crystal	symmetry	theory	electrons per atom (filled shells, Ir 5d)	band centre from the Fermi level (filled shells, Ir 5d) [eV]	electrons per atom (filled shells, Zn 3d)	band centre from the Fermi level (filled shells, Zn 3d) [eV]
Zn<sub>3</sub>Ir<sub>2</sub>Ca<sub>3</sub>	Cmcm	r2SCAN meta-GGA	8.8	-2.08	10	-7.21